Calculated properties

formula; space group; method; net moment [μB/atom]
ScCrTaO₆; P4₂nm; r²SCAN+U; 0.22
Ti3Fe8Ge; R3m; r2SCAN meta-GGA; 1.27
LaZnAl3; I4mm; r2SCAN meta-GGA; 0.00
ordered Hf₀.₅Zr₄.₅In; P4/mmm; r2SCAN meta-GGA; 0.00
Rh2TiGe; I4/mmm; r2SCAN meta-GGA; 0.00
Ba7La; Fm-3m; r2SCAN meta-GGA; 0.14
Hf₆CrOsRu₄; Immm; HSE06 hybrid DFT; 0.16
HfFeAl₄; Pmma; r2SCAN meta-GGA; 0.00